First-principles data

r2SCAN run on Sr₂MnCu₃Ge₄ (P4̄m2, no. 115) finished: total spin moment = 0.00 μB per formula unit
r2SCAN+rVV10 run on Be₉Te₆Se₂Br₂ (P222, no. 16) finished: total spin moment = 0.00 μB per formula unit